formula	space group	system	method	remark	result
Ba<sub>4</sub>SrSn<sub>3</sub>O<sub>12</sub>	Im-3m, no. 229	H<sub>i</sub>[0] defect, 40-atom cell, from the pure elements	vdW-DF-C09	doubtful: it includes the strain energy of another functional's geometry	E<sub>form</sub> -1.57 eV
ZrCoSn	P-62m	(10-10) surface, ending in half a plane of ZrCoSn over Sn	r²SCAN	-	surface energy σ 1.81 J m⁻²
lakargiite (calcium zirconate)	-	P<sub>i</sub> defect	r2SCAN, against HSE06's band edges	-	donor depth below E<sub>c</sub> 1.97 eV; acceptor CTL w.r.t. VBM 3.67 eV; depth ΔE of the deepest defect level from the closer of E<sub>c</sub> and E<sub>v</sub> 2.50 eV
lithium orthoniobate	P2/c, no. 13	Mg<sub>Li</sub> defect, site 2e at 0 0.63 0.25	r2SCAN with HSE06 band edges	-	zero-phonon line for hole capture in charge state 0 4.37 eV; relaxation energy for hole capture in charge state 0 1.26 eV; mean energy of the phonons coupled to hole capture by a centre of charge 0 65 meV; lower bound on the Huang–Rhys factor S for hole capture in charge state 0 19.3; classical activation energy for non-radiative capture of a hole by the defect with charge 0 1.93 eV; emission peak energy for radiative hole capture in charge state 0 3.11 eV
Li<sub>2</sub>Ga<sub>2</sub>GeS<sub>6</sub>	Fdd2, no. 43	conduction-band electrons	HSE06 + SOC	-	maximum power factor divided by relaxation time at room temperature 9.8 ×10¹⁰ W/(m K² s); maximum power factor divided by relaxation time at 600 K 15 ×10¹⁰ W/(m K² s); maximum power factor divided by relaxation time at 900 K 15 ×10¹⁰ W/(m K² s)
Cs<sub>2</sub>Co<sub>3</sub>S<sub>4</sub>	Ibam, no. 72	-	r²SCAN	-	electron occupation of the 5p subshell per cesium atom 6.0; occupied Cs 5p band center relative to the valence band maximum -9.01 eV; electron occupation of the 3d subshell per cobalt atom 7.5; occupied Co 3d band center relative to the valence band maximum -2.49 eV; electron occupation of the 3p subshell per sulfur atom 5.0; occupied S 3p band center relative to the valence band maximum -3.24 eV
spinel magnesium cobaltite	-	temperature: 300	Boltzmann equation in r2SCAN	-	mean phonon thermal conductivity at room temperature calculated with the r2SCAN functional 64.2 W/(m·K); smallest principal value of the lattice thermal conductivity tensor at room temperature from the Boltzmann transport equation with r²SCAN 64.18 W/(m·K); ratio of maximum to minimum directional lattice thermal conductivity at room temperature from the Boltzmann transport equation with the r2SCAN functional 1.00; ⟨Γ/ω⟩ (phonon BTE, r2SCAN, 300 K) 0.39 %; off-diagonal share of the lattice thermal conductivity at room temperature from r2SCAN Boltzmann transport 1.68 %
NiNb<sub>2</sub>S<sub>6</sub>	C2/m, no. 12	-	HISS	doubtful	theoretical minimum direct band gap 0.867 eV
Ti<sub>2</sub>S	Pnma, no. 62	-	r²SCAN	metallic, and in good metals electrons carry most of the heat	ratio of bulk to shear moduli (K/G) 1.80; longitudinal wave velocity 7.05 km s⁻¹; transverse acoustic velocity 3.98 km s⁻¹; average speed of sound 4.43 km s⁻¹; Debye characteristic temperature 543 K; lower limit of lattice thermal conductivity 1.4 W/(m·K)
La<sub>2</sub>Ta<sub>2</sub>O<sub>7</sub>F<sub>2</sub>	C2/m, no. 12	-	r²SCAN	-	V<sub>zz</sub>(La) 6.71 ×10²¹ V/m²; electric field gradient asymmetry η at the lanthanum nucleus 0.26; La quadrupolar coupling magnitude 33.4 MHz; highest nuclear quadrupole resonance frequency of lanthanum 7.11 MHz; V<sub>zz</sub>(Ta) 15.1 ×10²¹ V/m²; electric field gradient asymmetry η at the tantalum nucleus 0.32
PdCu<sub>8</sub>	I4/mmm, no. 139	-	r²SCAN	-	B<sub>0</sub> 167 GPa
C2H6Br5SeTa	Cmc21	+1.6% biaxial strain in the (100) plane	DD-r2SCANH	-	theoretical minimum direct band gap 4.120 eV
amorphous Hf<sub>21.5</sub>Y<sub>8</sub>Zr<sub>5.2</sub>O<sub>65.3</sub>	-	-	r2SCAN+rVV10	a learned potential made the glass	material density 7.919 g/cm3; Young's modulus E 139.003 GPa; average coordination number of the cations 6.447; avg. bond length 2.157 Å; ΔE<sub>f</sub> -3.762 eV atom⁻¹
BaTcH9	P63/mmc	-	r2SCAN shifted to the HSE06 gap	-	ordinary refractive index at 589 nm 1.98; refractive index n in the crystallographic c direction at λ = 589 nm 2.04
ZnAl<sub>5</sub>O<sub>8</sub>	F-43m, no. 216	-	r2SCAN, for the best-conducting or the mean polarisation	-	lowest plasmon excitation energy (polarization-averaged or polarized along the best-conducting direction) 1.66 eV
Ca<sub>2</sub>Cu<sub>4</sub>PtGe<sub>3</sub>	P-4m2, no. 115	V<sub>Ge</sub>[0] defect (4-fold site), 30-atom cell, from the pure elements	PBEsol	doubtful	E<sub>form</sub> 1.86 eV